DFT results

Within DD-r²SCANH, a V$_{In}^{×}$ center (site 3 of 3) in ordered In$_{0.5}$Ga$_{0.125}$Al$_{0.375}$P in Cm, #8 (32-atom supercell) (remark: doubtful: the moment doesn't fit the electron count, so bands are partly filled on this k-mesh) is found to have a calculated largest energy gap near the Fermi level of 0.661 eV, a calculated gap between the highest occupied and lowest unoccupied levels of 0.000 eV, a net μ$_{spin}$ per cell of 0.500 μB and a highest spin magnetic moment among all atomic sites of 0.051 μB. Hole-type charge carriers in Ag$_2$CdSiTeS$_3$ in Cm, #8 was studied in HSE06 + spin-orbit coupling, where its maximum power factor per unit relaxation time (PF/τ) at room temperature equals 12 ×10¹⁰ W/(m K² s), its maximum power factor per unit relaxation time (PF/τ) at 600 K equals 28 ×10¹⁰ W/(m K² s) and its maximum power factor per unit relaxation time (PF/τ) at 900 K equals 40 ×10¹⁰ W/(m K² s). Cu$_6$Sn$_5$(001) on top of Sn(110) was studied in r²SCAN+rVV10, where its ideal work of separation (W$_{sep}$) equals 1.47 J m-2, its shortest interatomic distance across the interface equals 2.57 angstrom and its ΔΦ (Cu$_6$Sn$_5$ relative to Sn) equals -0.10 eV. Li3Y2ScTe6 in C2/m was studied in r²SCAN+rVV10, where its effective mass of holes in the a direction equals 0.50 m₀, its m*$_h$,b equals 0.51 m₀ and its hole effective mass m$_h$* normal to the (001) plane equals 0.71 m₀. Within r²SCAN, Ni$_2$Cu$_3$In intermetallic in P6/mmm, #191 is found to have a shear modulus of 58.6 GPa, an E-modulus of 155 GPa, a Poisson ratio (ν) of 0.33, a mass per unit volume of 8.87 g/cm3, an incompressibility K of 149 GPa and a universal anisotropy index A^U of 0.28. Within PET-MAD-S 1.6 (machine-learned potential), ordered Ta$_5$Mo$_{0.5}$W$_{0.5}$ in C2/m, #12 (biaxial ε$_∥$ = +1.5%, (001) plane) is found to have a min. optical phonon freq. at Γ (imag. as negative) of 72.22 cm⁻¹. Within PBEsol, a (10$\bar{1}$0)-oriented surface of HfAu$_2$Al intermetallic in P6$_3$/mmc, #194 (thickness t = 7.6 Å) is found to have a work function φ of 4.4 eV. Within r²SCAN, the 155Gd Mössbauer spectrum of GdCo2Si2 in I4/mmm is found to have an isomer shift δ at the Gd site referred to a source embedded in SmPd$_3$ of 0.47 mm/s, a Gd Mössbauer quadrupole coupling constant e²qQ of -2.11 mm/s, a main component V$_{zz}$ of the EFG tensor at Gd of -4.79 ×10²¹ V/m² and a η$_Q$(Gd) of 0.00. Within r²SCAN, Heusler Co$_2$TaGa (remark: metallic, and in good metals electrons carry most of the heat) is found to have a bulk modulus divided by modulus of rigidity of 2.06, a longitudinal wave speed c$_L$ of 5.52 km/s, a transverse elastic wave velocity v$_t$ of 3.00 km/s, a v$_m$ of 3.34 km/s, a Debye temp. of 424 K and a κ$_{min}$ of 1.2 W m⁻¹ K⁻¹. Cd5SeS4 in R3m was studied in r²SCAN+rVV10, where its rms vibrational amplitude of cadmium along a single axis at T = 0 K equals 0.047 angstrom, its rms vibrational amplitude of selenium along a single axis at T = 0 K equals 0.047 angstrom and its rms vibrational amplitude of sulfur along a single axis at T = 0 K equals 0.054 angstrom. Within r²SCAN, HoScS$_3$ (holmium scandium sulfide) in Pnma, #62 is found to have an average ħω_LO of 40 meV. Ni(001) on HfO2(001) (tetragonal zirconia structure) was studied in r²SCAN+rVV10, where its equilibrium interfacial distance d$_0$ equals 1.61 angstrom. A (100) slab of monoclinic BiKP2S6 in P21 (S-terminated, with S beneath, from the bulk band edges) was studied in HSE06, where its surface electron affinity (EA) equals 3.5 eV. Within r²SCAN, KCa(CO$_3$)$_2$ in C2/c, #15 is found to have a N(E$_F$) of 0.34 per eV per atom. Within r²SCAN+U+rVV10, NiV$_2$F$_{12}$ (nickel vanadium fluoride) in P$\bar{1}$, #2 is found to have an electron band mass of 25.00 m₀. Within HSE06+D3(BJ), C$_{14}$H$_{20}$CuF$_{12}$N$_2$O$_2$ in P2/c, #13 (at 1.5 GPa) is found to have a net magnetization of 0.0 μB/atom.